DFT results

CuGeSb (P2_13) was studied in mBEEF, where its density of states within about 0.4 eV of the Fermi level equals 0.442 states/eV per atom.
Within PBEsol, Sr2HfNiO6 (P4/mmm) (P4/mmm order with 67% unlike pairs) is found to have a density of states within about 0.4 eV of the Fermi level of 0.686 states/eV per atom and an energy relative to the Fm-3m order of 33.83 meV/atom.
CaIrCoSi2 (F222) (F222 ordering) was studied in r2SCAN, where its density of states within about 0.4 eV of the Fermi level equals 0.366 states/eV per atom and its energy relative to the I-4m2 order equals 0.653 meV/atom.
Within r²SCAN+D3(BJ), Sb2As2Te3 (Pm) is found to have a density of states within about 0.4 eV of the Fermi level of 0.164 states/eV per atom.
Within BLYP, V substituting for Ti in δ′-Ti2N (I41/amd) (25% V) is found to have a density of states within about 0.4 eV of the Fermi level of 0.589 states/eV per atom.
Within r2SCAN, Mn2Ni3Cu (P4/mmm) is found to have a density of states within about 0.4 eV of the Fermi level of 0.403 states/eV per atom, a spin polarisation near the Fermi level of -25.68 % and a largest spin moment on one atom of 3.717 μB.
RuCo2Ni3Al6 (Pmm2) was studied in vdW-DF2, where its density of states within about 0.4 eV of the Fermi level equals 0.443 states/eV per atom and its spin polarisation near the Fermi level equals 1.79 %.
TaIr8Al27 (R3m) (far pair) was studied in PBEsol, where its density of states within about 0.4 eV of the Fermi level equals 0.207 states/eV per atom and its interaction energy of the pair (negative for attraction) equals 0.072 eV.